* cubic Ta3SiN4 in No. 221: DFT-r2SCAN median-to-maximum ratio of the plasma frequencies along the three principal axes 1, flat-surface absorptance averaged over the solar spectrum 22 %, T_vis (daylight, 10 nm thick film) 24 %, Q_LSP (−ε′/ε″) at 532 nm 0.855, reflectance R at λ = 532 nm 68 %, polarised reflectance contrast ΔR at 532 nm 0 points
* HfCuGeAs in P4/nmm: DFT-r2SCAN median-to-maximum ratio of the plasma frequencies along the three principal axes 1, flat-surface absorptance averaged over the solar spectrum 48 %, T_vis (daylight, 10 nm thick film) 24 %, Q_LSP (−ε′/ε″) at 633 nm 0.00, reflectance R at λ = 633 nm 46 %, polarised reflectance contrast ΔR at 633 nm 4 points
* tetragonal Fe4Ir in No. 87: r²SCAN+rVV10 median-to-maximum ratio of the plasma frequencies along the three principal axes 0.97, flat-surface absorptance averaged over the solar spectrum 39 %, T_vis (daylight, 10 nm thick film) 22 %, Q_LSP (−ε′/ε″) at 633 nm 0.11, reflectance R at λ = 633 nm 57 %, polarised reflectance contrast ΔR at 633 nm 2 points
* orthorhombic La3IrSn in No. 62: DFT-r2SCAN median-to-maximum ratio of the plasma frequencies along the three principal axes 0.98, flat-surface absorptance averaged over the solar spectrum 48 %, T_vis (daylight, 10 nm thick film) 29 %, Q_LSP (−ε′/ε″) at 800 nm 0.00, reflectance R at λ = 800 nm 54 %, polarised reflectance contrast ΔR at 800 nm 5 points
* hexagonal KCu3Au2 in No. 191: DFT-r2SCAN median-to-maximum ratio of the plasma frequencies along the three principal axes 0.60, flat-surface absorptance averaged over the solar spectrum 38 %, T_vis (daylight, 10 nm thick film) 32 %, Q_LSP (−ε′/ε″) at 633 nm 0.30, reflectance R at λ = 633 nm 62 %, polarised reflectance contrast ΔR at 633 nm 23 points
* orthorhombic ScMg3Si4 in No. 25: DFT-r2SCAN median-to-maximum ratio of the plasma frequencies along the three principal axes 0.65, flat-surface absorptance averaged over the solar spectrum 46 %, T_vis (daylight, 10 nm thick film) 30 %, Q_LSP (−ε′/ε″) at 300 nm 0.42, reflectance R at λ = 300 nm 59 %, polarised reflectance contrast ΔR at 300 nm 12 points
* rhombohedral Tb4HfAl15 in No. 166: DFT-r2SCAN median-to-maximum ratio of the plasma frequencies along the three principal axes 1, flat-surface absorptance averaged over the solar spectrum 38 %, T_vis (daylight, 10 nm thick film) 16 %, Q_LSP (−ε′/ε″) at 532 nm 0.00, reflectance R at λ = 532 nm 58 %, polarised reflectance contrast ΔR at 532 nm 3 points
* hexagonal Tm10In3Sb3 in No. 189: r²SCAN+rVV10 median-to-maximum ratio of the plasma frequencies along the three principal axes 1, flat-surface absorptance averaged over the solar spectrum 50 %, T_vis (daylight, 10 nm thick film) 29 %, Q_LSP (−ε′/ε″) at 633 nm 0.00, reflectance R at λ = 633 nm 49 %, polarised reflectance contrast ΔR at 633 nm 2 points